DFT results

Calculations on SnPt2O6 (#12) (temperature: 300, mass of: Pt, mass: 55.0) with Boltzmann equation in the hybrid HSE06, with Pt's mass set to 55 yield a relative coherence contribution to the lattice thermal conductivity at 300 K (BTE, HSE06, mass of one element modified) of 0.29 %, a four-phonon scattering fraction for heat-carrying phonons at 300 K (BTE, HSE06, one element's mass changed) of 6.9 %, a phonon mean free path at 50% cumulative lattice thermal conductivity at 300 K (BTE, HSE06, one element's mass changed) of 113.4 nm, a HSE06 phonon BTE thermal conductivity in the a direction at 300 K with a modified mass for one atomic species of 36.81 W/(m K), a b-axis lattice thermal conductivity κ_lat at 300 K with mass substitution on one element (HSE06, phonon BTE) of 97.87 W/(m K) and a c-axis lattice thermal conductivity κl at T = 300 K from Boltzmann transport with the HSE06 hybrid functional and a modified mass for one element of 30.06 W/(m K).